First-principles data

r2SCAN shifted to the HSE06 gap run on Na6P4O10·4H2O in #2 finished: long-wavelength refractive index = 1.59, electronic dielectric constant = 2.52, index of refraction n for 589 nm light = 1.61, zero-frequency electronic birefringence Δn(0) = 0.058, Δn(589 nm) = 0.070, V_d = 42
r2SCAN+rVV10 shifted to the HSE06 gap run on (O2)SnF5 in #5 finished: long-wavelength refractive index = 1.67, electronic dielectric constant = 2.79, index of refraction n for 589 nm light = 1.77, zero-frequency electronic birefringence Δn(0) = 0.347, Δn(589 nm) = 0.469, V_d = 6.8
r2SCAN+rVV10 shifted to the HSE06 gap run on Rb2CuIrCl6 in #164 finished: long-wavelength refractive index = 1.89, electronic dielectric constant = 3.56, index of refraction n for 589 nm light = 1.96, zero-frequency electronic birefringence Δn(0) = 0.106, Δn(589 nm) = 0.176, direct-transition absorption onset at α = 1 × 10⁴ cm⁻¹ = 2.72 eV
r2SCAN shifted to the HSE06 gap + SOC run on MgZrPt2Sb2 in #122 finished: long-wavelength refractive index = 4.26, electronic dielectric constant = 18.1, index of refraction n for 589 nm light = 4.73, zero-frequency electronic birefringence Δn(0) = 0.090, Δn(589 nm) = 0.009, direct-transition absorption onset at α = 1 × 10⁴ cm⁻¹ = 0.59 eV
r2SCAN+U shifted to the HSE06 gap run on BaCa2CoF8 in #10 finished: long-wavelength refractive index = 1.52, electronic dielectric constant = 2.30, index of refraction n for 589 nm light = 1.52, zero-frequency electronic birefringence Δn(0) = 0.012, Δn(589 nm) = 0.012, V_d = 83
r2SCAN shifted to the HSE06 gap run on calcium magnesium orthosilicate in #62 finished: long-wavelength refractive index = 1.69, electronic dielectric constant = 2.86, index of refraction n for 589 nm light = 1.71, zero-frequency electronic birefringence Δn(0) = 0.005, Δn(589 nm) = 0.004, V_d = 64; vs lab value: refractive index 1.65 (monticellite, at 589 nm, single listed value), size of the birefringence 0.02 (monticellite, single crystal, at 589 nm)
r2SCAN shifted to the HSE06 gap run on beta-K2SO4-type cesium selenate finished: long-wavelength refractive index = 1.64, electronic dielectric constant = 2.68, index of refraction n for 589 nm light = 1.65, zero-frequency electronic birefringence Δn(0) = 0.007, Δn(589 nm) = 0.008, V_d = 58; vs lab value: refractive index 1.595
r2SCAN shifted to the HSE06 gap run on Pb2MgUO6 in P21/c finished: long-wavelength refractive index = 2.29, electronic dielectric constant = 5.27, index of refraction n for 589 nm light = 2.39, zero-frequency electronic birefringence Δn(0) = 0.076, Δn(589 nm) = 0.083, V_d = 18
r2SCAN shifted to the HSE06 gap run on calcium tellurite in #4 finished: long-wavelength refractive index = 1.85, electronic dielectric constant = 3.41, index of refraction n for 589 nm light = 1.89, zero-frequency electronic birefringence Δn(0) = 0.078, Δn(589 nm) = 0.086, V_d = 29
r2SCAN shifted to the HSE06 gap run on Ca2NpO5 in #15 finished: long-wavelength refractive index = 1.92, electronic dielectric constant = 3.69, index of refraction n for 589 nm light = 1.96, zero-frequency electronic birefringence Δn(0) = 0.109, Δn(589 nm) = 0.110, V_d = 32
r2SCAN+rVV10 shifted to the HSE06 gap run on C8H18BBr2NO2 in #2 finished: long-wavelength refractive index = 1.62, electronic dielectric constant = 2.61, index of refraction n for 589 nm light = 1.63, zero-frequency electronic birefringence Δn(0) = 0.044, Δn(589 nm) = 0.047, V_d = 55
r2SCAN shifted to the HSE06 gap run on EuBi2O4Cl in #123 finished: long-wavelength refractive index = 2.17, electronic dielectric constant = 4.73, index of refraction n for 589 nm light = 2.25, zero-frequency electronic birefringence Δn(0) = 0.090, Δn(589 nm) = 0.088, direct-transition absorption onset at α = 1 × 10⁴ cm⁻¹ = 3.25 eV
r2SCAN shifted to the HSE06 gap run on AgCuSO4 in #82 finished: long-wavelength refractive index = 1.80, electronic dielectric constant = 3.24, index of refraction n for 589 nm light = 1.84, zero-frequency electronic birefringence Δn(0) = 0.056, Δn(589 nm) = 0.060, direct-transition absorption onset at α = 1 × 10⁴ cm⁻¹ = 3.19 eV
r2SCAN shifted to the HSE06 gap run on BaBiPuO6 in #163 finished: long-wavelength refractive index = 2.23, electronic dielectric constant = 4.96, index of refraction n for 589 nm light = 2.39, zero-frequency electronic birefringence Δn(0) = 0.287, Δn(589 nm) = 0.397, V_d = 7.2
r2SCAN shifted to the HSE06 gap run on Ba2SrF8 in #12 finished: long-wavelength refractive index = 1.66, electronic dielectric constant = 2.76, index of refraction n for 589 nm light = 1.73, zero-frequency electronic birefringence Δn(0) = 0.411, Δn(589 nm) = 0.547, direct-transition absorption onset at α = 1 × 10⁴ cm⁻¹ = 3.05 eV
r2SCAN+U shifted to the HSE06 gap run on CsMn2V2O7Cl in #28 finished: long-wavelength refractive index = 1.96, electronic dielectric constant = 3.83, index of refraction n for 589 nm light = 2.03, zero-frequency electronic birefringence Δn(0) = 0.072, Δn(589 nm) = 0.070, V_d = 15
r2SCAN+rVV10 shifted to the HSE06 gap run on InSbSe in #6 finished: long-wavelength refractive index = 2.92, electronic dielectric constant = 8.52, index of refraction n for 589 nm light = 3.42, zero-frequency electronic birefringence Δn(0) = 0.199, Δn(589 nm) = 0.397, direct-transition absorption onset at α = 1 × 10⁴ cm⁻¹ = 1.79 eV
r2SCAN+U shifted to the HSE06 gap run on manganese metasilicate in #60 finished: long-wavelength refractive index = 1.71, electronic dielectric constant = 2.92, index of refraction n for 589 nm light = 1.73, zero-frequency electronic birefringence Δn(0) = 0.003, Δn(589 nm) = 0.003, V_d = 56; vs lab value: MnSiO3 (rhodonite, P-1): refractive index 1.724 (natural mineral), size of the birefringence 0.013 (single crystal, at 589 nm)
r2SCAN shifted to the HSE06 gap run on CaGeF in #166 finished: long-wavelength refractive index = 2.93, electronic dielectric constant = 8.56, index of refraction n for 589 nm light = 3.65, zero-frequency electronic birefringence Δn(0) = 0.365, Δn(589 nm) = 0.456, direct-transition absorption onset at α = 1 × 10⁴ cm⁻¹ = 2.13 eV
r2SCAN+rVV10 shifted to the HSE06 gap run on C16H13ClFN3O2S in #2 finished: long-wavelength refractive index = 1.90, electronic dielectric constant = 3.61, index of refraction n for 589 nm light = 2.06, zero-frequency electronic birefringence Δn(0) = 0.634, Δn(589 nm) = 0.951, direct-transition absorption onset at α = 1 × 10⁴ cm⁻¹ = 2.83 eV
r2SCAN shifted to the HSE06 gap run on AgNb3O8 in #8 finished: long-wavelength refractive index = 2.14, electronic dielectric constant = 4.60, index of refraction n for 589 nm light = 2.22, zero-frequency electronic birefringence Δn(0) = 0.132, Δn(589 nm) = 0.157, V_d = 21
r2SCAN shifted to the HSE06 gap run on silver tetrafluoroaurate in #140 finished: long-wavelength refractive index = 1.92, electronic dielectric constant = 3.68, index of refraction n for 589 nm light = 2.07, zero-frequency electronic birefringence Δn(0) = 0.199, Δn(589 nm) = 0.268, V_d = 5.7
r2SCAN shifted to the HSE06 gap run on Ho2Au5F21 in P-1 finished: long-wavelength refractive index = 1.67, electronic dielectric constant = 2.79, index of refraction n for 589 nm light = 1.69, zero-frequency electronic birefringence Δn(0) = 0.073, Δn(589 nm) = 0.079, V_d = 37
r2SCAN+rVV10 shifted to the HSE06 gap run on RbKAgAs in #40 finished: long-wavelength refractive index = 2.56, electronic dielectric constant = 6.54, index of refraction n for 589 nm light = 3.17, zero-frequency electronic birefringence Δn(0) = 0.397, Δn(589 nm) = 0.827, direct-transition absorption onset at α = 1 × 10⁴ cm⁻¹ = 2.19 eV